Simulation summary

* Ba4As3 (I-43d), face: (1 0 0): PBEsol, with faces that a learned potential relaxed and DFT didn't formation energy of a 5 nm particle, from slabs that a learned potential relaxed and DFT didn't -0.964 eV per atom